La₃Sc₂Ga₃O₁₂ (space group #230)
functional: r²SCAN
cell volume V: 2126 Å³
number of formula units Z: 8

YbFeSiO₅ (space group #2)
functional: r²SCAN
cell volume V: 176.5 Å³
number of formula units Z: 2
volume per atom: 11.03 Å³

NiFe (space group P-6m2)
functional: MEAM (force field)
cell volume V (Z = 1): 22.92 Å³

Zr5TiN6 (space group C2/m)
functional: PBEsol
cell volume V (Z = 2): 273.8 Å³

SnPt₄SSe₉ (space group #156)
functional: rev-vdW-DF2
cell volume V (Z = 1): 322.2 Å³

Zn4Ga7Al (space group Amm2)
functional: PBEsol
cell volume V: 428.1 Å³
number of formula units Z: 2
volume per atom: 17.84 Å³

MgScPtAu (space group #216)
functional: r2SCAN+rVV10
cell volume V: 277.4 Å³
number of atoms in the cell: 16

BaGa₂SnO₆ (space group #176)
functional: HSE06
cell volume V: 296.8 Å³
number of atoms in the cell: 20

SrCaNbTiO6 (space group Pmmm)
functional: PBE
cell volume V: 126.3 Å³
number of atoms in the cell: 10

ordered InP₀.₅Sb₀.₅ (space group #160)
functional: r²SCAN
cell volume V (hexagonal axes, 24 atoms): 727.5 Å³

Ta₃Al₄ (space group #71)
functional: MS-PBEl
cell volume V: 229.1 Å³
number of atoms in the cell: 14

Ba₃GeS₅ (space group #62)
functional: r²SCAN
cell volume V: 1008 Å³
number of formula units Z: 4
volume per atom: 28.01 Å³

BaCaZr₈(PO₄)₁₂ (space group #2)
functional: r2SCAN+rVV10
cell volume V: 1014 Å³
number of formula units Z: 1

delafossite YCuO₂ (space group #166)
functional: PBEsol
cell volume V (hexagonal axes, Z = 3): 180.5 Å³
volume per atom: 15.04 Å³

Rh2O3 (space group R-3c)
functional: revTPSS
cell volume V (hexagonal axes, Z = 6): 318.9 Å³

YbLuCo₄ (space group #119)
functional: PBEsol
remark: doubtful
cell volume V: 170.0 Å³
number of atoms in the cell: 12
volume per atom: 14.17 Å³

ZrSn₂S₄Se₂ (space group #8)
functional: r2SCAN+D3(BJ)
cell volume V: 437.6 Å³
number of formula units Z: 2

InGaSSe (space group #6)
functional: PBE+D3(BJ)
cell volume V: 405.0 Å³
number of formula units Z: 4
volume per atom: 25.31 Å³

WMoS4 (space group P-6m2)
functional: PBE+D3(BJ)
cell volume V: 104.0 Å³
number of atoms in the cell: 6

BaZn2O3 (space group Immm)
functional: LDA
cell volume V (Z = 2): 152.4 Å³

MgZr₄N₅ (space group #166)
functional: r²SCAN
cell volume V (hexagonal axes, Z = 3): 354.6 Å³

Bi₂O₂Se (space group #139)
functional: BEEF-vdW
cell volume V (Z = 2): 195.3 Å³

Ba₅SrS₄O₂ (space group #12)
functional: HSE06
cell volume V: 675.1 Å³
number of formula units Z: 2

Mn₃Cr₂Sb(PO₄)₆ (space group #1)
functional: r2SCAN+U
cell volume V (36 atoms): 436.3 Å³